Compound & Symmetry & Method & Unit cell volume [Å³] & Number of formula units Z & Volume per atom [Å³] \\
\hline
K2Ga3Te4 & C2/m, no. 12 & r2SCAN+rVV10 & 1210 & 4 & 33.61 \\
BiGaO3 & Pcca, no. 54 & PET-OMat-S+D3(BJ) (machine-learned potential) & 281.5 & 4 & 14.08 \\